We ran PBEsol, with HSE06's band energies on gamma-CuI (F-43m) and found that its ambipolar electron-hole mobility is 182 cm²/(V s).